DFT results

formula  symmetry  functional  result
ytterbium hexaboride  Pm-3m  rVV10  cell volume V 69.86 Å³; number of atoms in the cell 7; volume per atom 9.980 Å³
Ac3AlSe6  Cmc21  r2SCAN+rVV10  unit cell volume (40 atoms) 1269 Å³
GaAlAs2  P2/m  GFN1-xTB (tight binding)  unit cell volume 195.4 Å³; number of atoms in the cell 8
GaAlO3  Cmc21  MACE-MPA-0+D3(BJ) (machine-learned potential)  unit cell volume 201.1 Å³; number of formula units Z 4; volume per atom 10.05 Å³
In3Al2P2Sb3  R3m  DFT (PBEsol)  cell volume V (hexagonal axes) 857.6 Å³; number of formula units Z 3
CaFeOS  P21  DFT (PBEsol)  unit cell volume (8 atoms) 132.8 Å³
NaGaCr2O8  C2/m  r2SCAN meta-GGA  unit cell volume (Z = 2) 313.9 Å³
WV2B6  P6/mmm  WC  cell volume (9 atoms) 72.83 Å³; volume per atom 8.093 Å³